Computed values

We ran r²SCAN on Cu2Ga2Al4TeS9 [#1] and found that its unit-cell volume is 378.9 Å³, its number of atoms in the cell is 18 and its volume per atom is 21.05 Å³.
When LaRuGe [#62] is calculated with r²SCAN, the unit-cell volume is 243.7 Å³, the number of atoms in the cell is 12 and the volume per atom is 20.31 Å³.
We ran HSE on NiVO2 [#166] and found that its unit-cell volume (hexagonal axes, Z = 3) is 114.8 Å³.
When KLYF [#14] is calculated with r²SCAN, the unit-cell volume is 433.3 Å³ and the number of atoms in the cell is 32.
When Ca2BiCl [R-3m] is calculated with r2SCAN+rVV10, the unit-cell volume (hexagonal axes, Z = 3) is 362.5 Å³.
We ran optB88-vdW on Y2GaAl [#123] and found that its unit-cell volume is 92.49 Å³ and its number of formula units Z is 1.
When Al2PAs [#31] is calculated with GGA-PBEsol, the unit-cell volume is 346.3 Å³ and the number of atoms in the cell is 16.
When TbZn3 [Pnma] is calculated with SevenNet-l3i5 (machine-learned potential), the unit-cell volume (16 atoms) is 299.1 Å³.